Simulation summary

When HfZr$_{5}$N$_{3}$ (hafnium zirconium nitride) (space group Cmmm, orthorhombic) is calculated with isotropic Eliashberg theory in r²SCAN, the superconducting critical temperature T$_{c}$ from the isotropic Eliashberg equations is 0.6 K.